Task: estimate the r2SCAN+rVV10 result for PdIrTe6 (palladium iridium telluride) (R-3).
Answer: intensity reflection coefficient at 450 nm 60 %, intensity reflection coefficient at 550 nm 65 %, intensity reflection coefficient at 633 nm 66 % and intensity reflection coefficient at 650 nm 66 %

Task: estimate the r2SCAN result for intermetallic Ag5Au (P4/mmm).
Answer: intensity reflection coefficient at 450 nm 82 %, intensity reflection coefficient at 550 nm 95 %, intensity reflection coefficient at 633 nm 96 % and intensity reflection coefficient at 650 nm 96 %

Task: estimate the r2SCAN result for Cu2ZnSbS4 (I-42m).
Answer: intensity reflection coefficient at 450 nm 29 %, intensity reflection coefficient at 550 nm 28 %, intensity reflection coefficient at 633 nm 27 % and intensity reflection coefficient at 650 nm 26 %

Q: What does r2SCAN give for intermetallic Ca2Au9Zn3 (C222)?
A: The intensity reflection coefficient at 450 nm is 64 %, the intensity reflection coefficient at 550 nm is 69 %, the intensity reflection coefficient at 633 nm is 71 % and the intensity reflection coefficient at 650 nm is 71 %.